Computed values

* Ni2CuIn (space group #47): r2SCAN meta-GGA unit-cell volume 51.82 Å³, number of formula units Z 1
* Sc2PtSi3 (space group #11): r2SCAN meta-GGA volume of the conventional unit cell (Z = 2) 194.3 Å³
* Sn(BF4)2 (tin(II) tetrafluoroborate) (space group #87): HSE06+D3 volume of the conventional unit cell 344.7 Å³, number of atoms in the cell 22, volume per atom 15.67 Å³
* Rb2Al2As2O7 (space group #164): r2SCAN meta-GGA cell volume (13 atoms) 223.9 Å³
* BiSbP2S2 (space group #1): r2SCAN+D3(BJ) unit-cell volume (6 atoms) 160.1 Å³
* LaSbSiO6 (space group #149): r2SCAN meta-GGA cell volume V (9 atoms) 113.8 Å³
* Bi2MoO6 (space group P-421m): r2SCAN+rVV10 volume of the unit cell (Z = 2) 268.9 Å³
* Pb4S3Se (space group #12): PET-OMat-S (machine-learned potential) conventional cell volume 444.7 Å³, number of atoms in the cell 16
* SiSe (silicon monoselenide) (space group #62): r2SCAN+rVV10 cell volume (Z = 4) 175.1 Å³, volume per atom 21.89 Å³
* BiCuVO6 (space group #2): r2SCAN+rVV10 conventional cell volume (Z = 2) 241.6 Å³
* Cr2ZrTiN4 (space group #25): MACE-MPA-0 (machine-learned potential) unit cell volume 77.41 Å³, number of formula units Z 1
* Ca2CuN2 (space group #139): r2SCAN meta-GGA volume of the unit cell 153.2 Å³, number of formula units Z 2
* Cu2ZnHfS4 (space group #82): PET-OMAD-S (machine-learned potential) volume of the conventional unit cell (16 atoms) 307.3 Å³
* LiGaGe (space group #186): DFT (PBE) unit cell volume (Z = 2) 106.3 Å³
* Hg2IrCu3 (space group #166): DFT (PBEsol) unit cell volume (hexagonal axes) 268.6 Å³, number of formula units Z 3, volume per atom 14.92 Å³
* MnAs2 (space group #12): r2SCAN meta-GGA unit cell volume 203.8 Å³, number of formula units Z 4, volume per atom 16.98 Å³